Computed values

Task: estimate the r²SCAN+rVV10 result for a random substitutional alloy of Pb0.75V0.25O in P4/nmm, tetragonal.
Answer: mean absolute spin magnetic moment within V atomic spheres 1.75 Bohr magnetons

Task: estimate the HSE06 with spin–orbit coupling result for conduction-band electrons in nalipoite (Li2NaO4P).
Answer: largest ratio of power factor to scattering time at 300 K 3.1 ×10¹⁰ W/(m K² s), largest ratio of power factor to scattering time at 600 K 8.8 ×10¹⁰ W/(m K² s) and largest ratio of power factor to scattering time at 900 K 16 ×10¹⁰ W/(m K² s)

Task: estimate the HSE result for anatase-type O2Zr (at 12 GPa).
Answer: change in cell volume -5.569 %

Task: estimate the HSE06 with spin–orbit coupling result for the AlAsP (12.5% P)/InGaP (50% In) heterojunction grown on GaAs(001).
Answer: ΔE_c (In0.5Ga0.5P relative to AlAs0.875P0.125) 0.100 eV, ΔE_v (AlAs0.875P0.125 relative to In0.5Ga0.5P) -0.134 eV, calculated energy gap of AlAs0.875P0.125 1.974 eV and calculated energy gap of In0.5Ga0.5P 1.940 eV